With r2SCAN + SOC, we obtain for negative charge carriers (e⁻) in Ba2O6PrSb (Fm-3m) a Seebeck coefficient α for a doping density of 1e+18/cm³ at 300 K of -374 μV K⁻¹, a Seebeck coefficient α for a doping density of 1e+19/cm³ at 300 K of -188 μV K⁻¹, a Seebeck coefficient α for a doping density of 1e+20/cm³ at 300 K of -97 μV K⁻¹ and a Seebeck coefficient α for a doping density of 1e+21/cm³ at 300 K of -48 μV K⁻¹.